SbO(AsO4) (P2_12_12_1, #19), conduction electrons by r²SCAN with spin–orbit coupling → thermoelectric power (TEP) at 600 K with doping of 1e+18 per cubic centimetre -474 uV/K, thermoelectric power (TEP) at 600 K with doping of 1e+19 per cubic centimetre -279 uV/K, thermoelectric power (TEP) at 600 K with doping of 1e+20 per cubic centimetre -110 uV/K
kermesite (antimony oxysulfide) (P-1, #2), conduction electrons by HSE06 with spin–orbit coupling → thermoelectric power (TEP) at 600 K with doping of 1e+18 per cubic centimetre -598 uV/K, thermoelectric power (TEP) at 600 K with doping of 1e+19 per cubic centimetre -400 uV/K, thermoelectric power (TEP) at 600 K with doping of 1e+20 per cubic centimetre -204 uV/K, thermoelectric power (TEP) at 600 K with doping of 1e+21 per cubic centimetre -25 uV/K
La2Ag2Ti3O10 (I4/mmm, #139), conduction electrons by HSE06 with spin–orbit coupling → thermoelectric power (TEP) at 600 K with doping of 1e+18 per cubic centimetre -525 uV/K, thermoelectric power (TEP) at 600 K with doping of 1e+19 per cubic centimetre -327 uV/K, thermoelectric power (TEP) at 600 K with doping of 1e+20 per cubic centimetre -133 uV/K, thermoelectric power (TEP) at 600 K with doping of 1e+21 per cubic centimetre -62 uV/K
half-Heusler HoPtBi, free holes by r²SCAN with spin–orbit coupling (remark: The undoped crystal's own electrons and holes change the coefficient by 10 μV/K or more up to 10¹⁹ per cm³ at 300 K, up to 10²⁰ at 600 K and up to 10²⁰ at 900 K, and the second set's often at heavier doping and lower temperature too. Those values, of which some even have their sign reversed, hang on the overlap, and on giving electrons and holes the same relaxation time. In the DFT code and without spin-orbit coupling, HSE06 gives these bands no gap) → thermoelectric power (TEP) at 600 K with doping of 1e+18 per cubic centimetre -60 uV/K, thermoelectric power (TEP) at 600 K with doping of 1e+19 per cubic centimetre -48 uV/K, thermoelectric power (TEP) at 600 K with doping of 1e+20 per cubic centimetre 56 uV/K
Ag2GaBSe4 (I-4), holes by HSE06 with spin–orbit coupling → thermoelectric power (TEP) at 600 K with doping of 1e+18 per cubic centimetre 704 uV/K, thermoelectric power (TEP) at 600 K with doping of 1e+19 per cubic centimetre 506 uV/K, thermoelectric power (TEP) at 600 K with doping of 1e+20 per cubic centimetre 315 uV/K, thermoelectric power (TEP) at 600 K with doping of 1e+21 per cubic centimetre 146 uV/K
CaV2O2F8 (C2/m, #12), conduction electrons by HSE06 with spin–orbit coupling (remark: The electrons are so heavy that they may hop rather than move in bands, which the calculation assumes) → thermoelectric power (TEP) at 600 K with doping of 1e+18 per cubic centimetre -845 uV/K, thermoelectric power (TEP) at 600 K with doping of 1e+19 per cubic centimetre -647 uV/K, thermoelectric power (TEP) at 600 K with doping of 1e+20 per cubic centimetre -448 uV/K, thermoelectric power (TEP) at 600 K with doping of 1e+21 per cubic centimetre -249 uV/K
bismuth triiodide (P-31m, #162), conduction electrons by r²SCAN with spin–orbit coupling → thermoelectric power (TEP) at 600 K with doping of 1e+18 per cubic centimetre -470 uV/K, thermoelectric power (TEP) at 600 K with doping of 1e+19 per cubic centimetre -277 uV/K, thermoelectric power (TEP) at 600 K with doping of 1e+20 per cubic centimetre -119 uV/K, thermoelectric power (TEP) at 600 K with doping of 1e+21 per cubic centimetre -54 uV/K
Ag2SiS3 (P2_1/c, #14), conduction electrons by r²SCAN with spin–orbit coupling → thermoelectric power (TEP) at 600 K with doping of 1e+18 per cubic centimetre -418 uV/K, thermoelectric power (TEP) at 600 K with doping of 1e+19 per cubic centimetre -227 uV/K, thermoelectric power (TEP) at 600 K with doping of 1e+20 per cubic centimetre -80 uV/K
CuScW2O8 (P-1, #2), free holes by r²SCAN with spin–orbit coupling (remark: The undoped crystal's own electrons and holes change the coefficient by 10 μV/K or more up to 10¹⁹ per cm³ at 900 K, and the second set's often at heavier doping and lower temperature too. Those values, of which some even have their sign reversed, hang on the gap, and on giving electrons and holes the same relaxation time. r2SCAN usually makes a gap too narrow. HSE06 gives these bands a gap of 2.08 eV) → thermoelectric power (TEP) at 600 K with doping of 1e+18 per cubic centimetre 741 uV/K, thermoelectric power (TEP) at 600 K with doping of 1e+19 per cubic centimetre 544 uV/K, thermoelectric power (TEP) at 600 K with doping of 1e+20 per cubic centimetre 348 uV/K, thermoelectric power (TEP) at 600 K with doping of 1e+21 per cubic centimetre 163 uV/K
Hf2Pt2InSb (I-42d, #122), free holes by HSE06 with spin–orbit coupling → thermoelectric power (TEP) at 600 K with doping of 1e+18 per cubic centimetre 618 uV/K, thermoelectric power (TEP) at 600 K with doping of 1e+19 per cubic centimetre 420 uV/K, thermoelectric power (TEP) at 600 K with doping of 1e+20 per cubic centimetre 229 uV/K, thermoelectric power (TEP) at 600 K with doping of 1e+21 per cubic centimetre 78 uV/K
ZrCuSiAs (P4/nmm, #129), conduction electrons by HSE06 with spin–orbit coupling → thermoelectric power (TEP) at 600 K with doping of 1e+18 per cubic centimetre -13 uV/K, thermoelectric power (TEP) at 600 K with doping of 1e+19 per cubic centimetre -13 uV/K, thermoelectric power (TEP) at 600 K with doping of 1e+21 per cubic centimetre -7 uV/K
Ba3In2O5F2 (I4/mmm, #139), free holes by HSE06 with spin–orbit coupling → thermoelectric power (TEP) at 600 K with doping of 1e+18 per cubic centimetre 623 uV/K, thermoelectric power (TEP) at 600 K with doping of 1e+19 per cubic centimetre 424 uV/K, thermoelectric power (TEP) at 600 K with doping of 1e+20 per cubic centimetre 226 uV/K, thermoelectric power (TEP) at 600 K with doping of 1e+21 per cubic centimetre 53 uV/K
Sr2Zn2O2SeS (P3m1, #156), conduction electrons by r²SCAN with spin–orbit coupling → thermoelectric power (TEP) at 600 K with doping of 1e+18 per cubic centimetre -428 uV/K, thermoelectric power (TEP) at 600 K with doping of 1e+19 per cubic centimetre -236 uV/K, thermoelectric power (TEP) at 600 K with doping of 1e+20 per cubic centimetre -87 uV/K
SrCaGa4O8 (Imm2, #44), free holes by HSE06 with spin–orbit coupling → thermoelectric power (TEP) at 600 K with doping of 1e+18 per cubic centimetre 788 uV/K, thermoelectric power (TEP) at 600 K with doping of 1e+19 per cubic centimetre 590 uV/K, thermoelectric power (TEP) at 600 K with doping of 1e+20 per cubic centimetre 392 uV/K, thermoelectric power (TEP) at 600 K with doping of 1e+21 per cubic centimetre 200 uV/K
alpha-aluminium oxyhydroxide, conduction electrons by HSE06 with spin–orbit coupling → thermoelectric power (TEP) at 600 K with doping of 1e+18 per cubic centimetre -466 uV/K, thermoelectric power (TEP) at 600 K with doping of 1e+19 per cubic centimetre -271 uV/K, thermoelectric power (TEP) at 600 K with doping of 1e+20 per cubic centimetre -104 uV/K
MgGeF6 (Fm-3m), electrons by r²SCAN with spin–orbit coupling → thermoelectric power (TEP) at 600 K with doping of 1e+18 per cubic centimetre -518 uV/K, thermoelectric power (TEP) at 600 K with doping of 1e+19 per cubic centimetre -322 uV/K, thermoelectric power (TEP) at 600 K with doping of 1e+20 per cubic centimetre -142 uV/K